Simulation summary

r2SCAN+rVV10 with HSE06 band edges gives a PtCoO₂(112̄0)/LuNbO₄(110) stack (remark: this method failed a lab check: a barrier's change between two metals on one substrate) a Schottky barrier to the conduction band of 2.54 eV and a Schottky barrier to the valence band of 2.66 eV. r2SCAN+rVV10 gives Cs₅P₂I [I4/mcm] an average Bader volume of Cs of 40.9 Å^3, an average Bader volume of P of 40.0 Å^3 and an average Bader volume of I of 56.2 Å^3. LDA predicts that RhGeO₄ [Cmmm] has a lowest zone-centre optic mode frequency (negative when imaginary) of 94.27 cm^-1. r2SCAN gives Pt₄Cu₅Ge [P1̄] a Pt 5d PDOS per atom integrated over occupied states of 9.1, a band center ε_5d − E_F of occupied Pt states of -3.48 eV, a Cu 3d PDOS per atom integrated over occupied states of 9.8, a band center ε_3d − E_F of occupied Cu states of -2.64 eV, a Ge 4s PDOS per atom integrated over occupied states of 1.5 and a band center ε_4s − E_F of occupied Ge states of -9.81 eV. r2SCAN+U predicts that CaCrF₅ [C2/c] has a heat of formation of -3.56 eV atom⁻¹. r2SCAN gives TiMnCoGa [F4̄3m] (under biaxial strain of -2.4% in the (001) plane) (remark: doubtful) a cell volume per atom of 13.4 Å3/atom. r2SCAN gives a (011) slab of Y₂NiCu [Amm2] (terminated by a half-occupied layer of Y, with Y and Ni beneath and, on the other side, terminated by a half-occupied layer of Y, with Cu beneath) an average surface energy of 1.40 J/m² and a mean tensile surface stress averaged over in-plane directions of 1.2 N/m. r2SCAN gives Y₃MgAgAu₂In₂ [Amm2] a compression modulus of 83 GPa. r2SCAN predicts that SnP2O7 [P-1] has a ∂E_g/∂p of 101 meV/GPa, a calculated band gap volume deformation potential of -4.22 eV and a bulk modulus of 41.9 GPa. r2SCAN predicts that SrAg₂InAl [Imm2] has a 44 component of the elastic stiffness tensor in Voigt notation of 17.8 GPa, a 55 component of the elastic stiffness tensor in Voigt notation of 23.9 GPa and a 66 component of the elastic stiffness tensor in Voigt notation of 13.7 GPa. PBEsol gives Ca3Ti2O7 [I4/mmm] a lowest zone-centre optic mode frequency (negative when imaginary) of -86.33 cm^-1. r2SCAN gives YAuZnGa₂ [I4̄m2] an Y 4d PDOS per atom integrated over occupied states of 2.1, a band center ε_4d − E_F of occupied Y states of -2.26 eV, an Au 5d PDOS per atom integrated over occupied states of 9.6, a band center ε_5d − E_F of occupied Au states of -5.24 eV, a Zn 3d PDOS per atom integrated over occupied states of 9.9 and a band center ε_3d − E_F of occupied Zn states of -7.58 eV.